crystal & space group & experiment & functional & remark & result \\
\hline
Ti4Mn3Ga & P4/mmm & - & r²SCAN & - & mass density 6.27 g/cm³ \\
Mn2CoNi2PtAl2 & P-4m2 & - & r²SCAN & - & mass density 8.78 g/cm³ \\
ScCu4Ag & F-43m & - & r²SCAN & - & mass density 8.13 g/cm³; cohesive energy E_c 3.95 eV/atom; Fermi-level density of states 0.588 per eV per atom \\
LuMnAl & Imma & - & r²SCAN & - & mass density 7.50 g/cm³; cohesive energy E_c 4.10 eV/atom; Fermi-level density of states 0.716 per eV per atom \\
Ti3Mn3AlSi2 & P-62m & - & r²SCAN & - & mass density 4.93 g/cm³; decomposition energy (negative if stable) 29 meV per atom; cohesive energy E_c 4.61 eV/atom; Fermi-level density of states 0.33 per eV per atom \\
Ti2CuAuSi2 & Pmn21 & - & r²SCAN & - & mass density 7.76 g/cm³; cohesive energy E_c 4.84 eV/atom; Fermi-level density of states 0.607 per eV per atom \\
hafnium silicon zirconium oxide glass (Hf0.42Si0.31Zr0.27O2) & - & - & r²SCAN+rVV10 & a learned potential made the glass & ρ 6.143 g/cm³; Young's modulus 117.197 GPa; mean number of nearest neighbours around a cation 5.615; bond length averaged over all bonds 2.006 angstrom; formation energy relative to the pure elements -3.441 eV/atom \\
glassy Co-Fe-P (29 at.% Fe and 20 at.% P, balance Co) & - & - & r²SCAN & a learned potential made the glass & ρ 7.76 g/cm³ \\
Zn2Te3O8 & C2/c & - & r²SCAN & - & mass density 5.55 g/cm³; decomposition energy (negative if stable) -16 meV per atom; cohesive energy E_c 3.77 eV/atom \\
La6YMg & P4/mmm & - & r²SCAN & - & mass density 5.46 g/cm³ \\
Fe4CoNi & P4/mmm & - & r²SCAN & - & mass density 8.16 g/cm³; decomposition energy (negative if stable) 37 meV per atom; cohesive energy E_c 4.76 eV/atom; Fermi-level density of states 0.85 per eV per atom \\
Te-Ge-Sb glass (14 at.% Ge and 5 at.% Sb, balance Te) & - & - & r²SCAN+rVV10 & a learned potential made the glass & ρ 5.551 g/cm³; Young's modulus 20.115 GPa; average coordination number Z 2.491; bond length averaged over all bonds 2.766 angstrom; formation energy relative to the pure elements 0.078 eV/atom \\
Nb2ON2F & C2/m & - & r²SCAN & - & mass density 5.07 g/cm³; decomposition energy (negative if stable) 115 meV per atom; cohesive energy E_c 6.29 eV/atom; Fermi-level density of states 0.23 per eV per atom \\
ZTO glass (Sn:Zn = 53:47) & - & - & r²SCAN+rVV10 & a learned potential made the glass & ρ 6.20 g/cm³ \\
B2 PdAl & Pm-3m & density 7.812 g/cm³ (cubic, phase stable above 1128 K, X-ray), a = 3.053 Å (B2, high-temperature phase, 560-700 C) & r²SCAN & - & mass density 7.799 g/cm³; nearest-neighbor distance averaged over all atoms 2.642 angstrom; cell length a 3.051 angstrom; mean distance d_avg of the 8 nearest atoms from the Al site 2.642 angstrom \\
AuCuBi2O2S2 & P-4m2 & - & r²SCAN+D3(BJ) & - & mass density 9.628 g/cm³; nearest-neighbor distance averaged over all atoms 2.440 angstrom; cell length a 3.860 angstrom; unit-cell edge length c 8.967 angstrom; mean distance d_avg of the 8 nearest atoms from the Au site 2.648 angstrom \\
Se-Sb glass (22 at.% Sb, balance Se) & - & - & r²SCAN+rVV10 & - & ρ 4.804 g/cm³; formation energy relative to the pure elements -0.047 eV/atom \\
Ir2Si & Pnma & density 17.066 g/cm³ (X-ray) & r²SCAN & - & mass density 16.98 g/cm³; decomposition energy (negative if stable) 75 meV per atom; cohesive energy E_c 6.80 eV/atom; Fermi-level density of states 0.45 per eV per atom \\
Ba2Pd2Al & R-3m & - & r²SCAN+rVV10 & elastically unstable & mass density 5.36 g/cm³ \\
Ca4AsCl5 & Cmmm & - & r²SCAN & - & mass density 2.47 g/cm³; decomposition energy (negative if stable) 31 meV per atom; cohesive energy E_c 4.18 eV/atom \\
alpha-GaPO4 & P3121 & density 3.567 g/cm³ (trigonal) & r²SCAN & - & mass density 3.56 g/cm³; decomposition energy (negative if stable) -60 meV per atom; cohesive energy E_c 5.24 eV/atom \\
PtTl2F6 & P-3m1 & - & r²SCAN & - & mass density 8.198 g/cm³; nearest-neighbor distance averaged over all atoms 2.169 angstrom; cell length a 5.956 angstrom; unit-cell edge length c 4.732 angstrom; mean distance d_avg of the 6 nearest atoms from the Pt site 1.960 angstrom \\
Ba3Sr2Ir & C2/c & - & r²SCAN+rVV10 & - & mass density 4.33 g/cm³ \\
amorphous Fe52Co28B20 & - & - & r²SCAN & a learned potential made the glass & ρ 7.678 g/cm³; average coordination number Z 12.255; bond length averaged over all bonds 2.456 angstrom; formation energy relative to the pure elements 0.007 eV/atom \\
Sc2Ti3CN4 & I4/mmm & - & r²SCAN & - & mass density 4.85 g/cm³; decomposition energy (negative if stable) 16 meV per atom; cohesive energy E_c 6.74 eV/atom; Fermi-level density of states 0.21 per eV per atom \\
Ca2Ni3O8 & C2/m & - & r²SCAN+U+rVV10 & - & mass density 4.49 g/cm³; decomposition energy (negative if stable) 35 meV per atom \\
InSb2Se3 & P-3m1 & - & vdW-DF-cx & - & mass density 6.19 g/cm³; decomposition energy (negative if stable) 9 meV per atom; Fermi-level density of states 0.05 per eV per atom \\
LiBO2 & P21 & LiBO2 (phase not stated): density 2.18 g/cm³ (298 K, monoclinic) & r²SCAN & - & mass density 2.20 g/cm³; decomposition energy (negative if stable) 21 meV per atom; cohesive energy E_c 5.90 eV/atom \\
aluminum niobium oxide glass (Al0.9Nb0.1O1.6) & - & - & r²SCAN+rVV10 & a learned potential made the glass & ρ 3.453 g/cm³; Young's modulus 155.525 GPa; mean number of nearest neighbours around a cation 4.732; bond length averaged over all bonds 1.833 angstrom; formation energy relative to the pure elements -3.181 eV/atom \\
BiPd2Te3 & P-3m1 & - & r²SCAN+rVV10 & - & mass density 8.87 g/cm³; decomposition energy (negative if stable) 22 meV per atom; cohesive energy E_c 3.49 eV/atom; Fermi-level density of states 0.508 per eV per atom \\
Na2SeO4 & P21/c & Na2SeO4 (orthorhombic, Fddd): density 3.213 g/cm³ (290.55 K) & r²SCAN+rVV10 & - & mass density 3.84 g/cm³; decomposition energy (negative if stable) 222 meV per atom; cohesive energy E_c 3.64 eV/atom \\
CsMg3ZnSbAs2 & Pmm2 & - & HSE & - & mass density 4.034 g/cm³; nearest-neighbor distance averaged over all atoms 2.804 angstrom; cell length a 4.435 angstrom; unit-cell parameter b 4.527 angstrom; unit-cell edge length c 11.13 angstrom; mean distance d_avg of the 8 nearest atoms from the Sb site 2.904 angstrom \\